DFT results

ScAgSi (P21/m) by HSE → calculated E_gap 0.00 eV
Nb5Pd (Cmmm), -2% biaxial strain in the (010) plane by PET-OMat-S (machine-learned potential) → softest optical mode frequency at q = 0 (negative if unstable) 110.3 1/cm
Li2PdZn (Fm-3m) by r²SCAN → V/N 13.4 Å3/atom
tetragonal Na2MgH4 (I4/mmm, #139) by GGA-PBEsol → formation energy -0.21 eV atom⁻¹
cubic MgNbIrCu (F-43m, #216) by r²SCAN → net spin moment with SOC 0.00 μB per formula unit
tetragonal AgGaSiSe4 (I-4, #82), vanadium substitutional on gallium by r2SCAN+rVV10 with HSE06 band edges → ZPL energy for hole capture by the -1 charge state 1.78 eV, relaxation energy E_rel (hole capture, initial charge -1) 0.36 eV, average vibrational quantum for hole capture by a center of charge -1 23 meV, lower limit of the Huang-Rhys parameter for hole capture at q = -1 16.0, classical energy barrier for hole capture by multiphonon emission at charge -1 1.38 eV, PL peak position for radiative hole capture by the -1 charge state 1.41 eV
CsGdCdSe3 (Cmcm) by r2SCAN+rVV10 → conduction-band effective mass 36.00 m0
NiBiO4 (I41md) by MACE-MPA-0 (machine-learned potential) → V/N 12.4 Å3/atom
orthorhombic ordered Hf0.75Ti0.25TaSi (Amm2, #38), -2% [010] uniaxial strain by PET-OMat-S (machine-learned potential) → V/N 17.4 Å3/atom
YbZnSn, (11-20) film, about 9 Å thick, with silicon in place of the outermost tin by HSE → workfunction 3.18 eV
orthorhombic Mg5In2Si2 (Cmce, #64) by r²SCAN → volume-normalized absorption cross section of a small nanosphere in water (400–700 nm) 10 μm²/μm³, volume-normalized absorption cross section of a small nanosphere in water (700–1350 nm) 3.0 μm²/μm³
MgSb (Pbca), at 300 K by r2SCAN+rVV10 → third-order force as a percentage of the second-order force for classical thermal displacements 23, 100 × τ_4ph⁻¹/τ_total⁻¹ for heat-carrying modes 10, coherence contribution to lattice thermal conductivity in percent 4